Simulation summary

trigonal Al₂BiLaO₆ (P3̄m1, no. 164) / MACE-MPA-0 (machine-learned potential) / cell volume (Z = 1) 133.9 Å³